Computed values

| compound | symmetry | theory | isochoric heat capacity CV at T = 50 K [J/(mol K)] | isochoric heat capacity CV at T = 100 K [J/(mol K)] | isochoric heat capacity CV at T = 200 K [J/(mol K)] | isochoric heat capacity CV at T = 298 K [J/(mol K)] | isochoric heat capacity CV at T = 600 K [J/(mol K)] | isochoric heat capacity CV at T = 1000 K [J/(mol K)] |
|---|---|---|---|---|---|---|---|---|
| Ca2BN2H | Pnma | r²SCAN | 12.6 | 42.0 | 78.0 | 98.4 | 127.8 | 139.8 |
| C8H8Cl2N4Zn | Ccce | r2SCAN+rVV10 | 60 | 124 | 186 | 242 | 375 | 460 |
| K2Te | Fm-3m | r2SCAN+rVV10 | 42.9 | 63.9 | 71.7 | 73.5 | 74.4 | 74.7 |
| Cd4 Hg1 O5 | C2/m, monoclinic | r²SCAN | 63 | 133 | 201 | 225 | 243 | 247 |
| Bi2 Ca1 | Cmcm, orthorhombic | r2SCAN+rVV10 | 45.3 | 63.9 | 71.7 | 73.5 | 74.4 | 74.7 |
| Cr1 Dy1 O6 Te1 | P-31c, trigonal | r2SCAN+U | 22.5 | 59.4 | 123.3 | 162.9 | 205.2 | 216.9 |
| In3 Na4 O8 Tl1 | R-3m, rhombohedral | r²SCAN | 53 | 152 | 282 | 336 | 381 | 392 |
| Be1 N4 Si2 Zn1 | I-4, tetragonal | r²SCAN | 5.6 | 25.6 | 73.6 | 114.4 | 168.8 | 187.2 |
| Bi1 Ca2 Na3 O6 | Fddd, orthorhombic | r²SCAN | 32 | 108 | 209 | 251 | 286 | 294 |
| Fe1 O6 Rh1 Sr3 | R-3c, rhombohedral | r2SCAN+U | 35 | 103 | 188 | 226 | 260 | 270 |
| Ba1 Ca1 Ge1 | Pnma, orthorhombic | r²SCAN | 36.3 | 59.4 | 70.2 | 72.6 | 74.4 | 74.7 |
| C8H14O12Sr2 | P21/c, monoclinic | r2SCAN+rVV10 | 83 | 194 | 324 | 418 | 605 | 724 |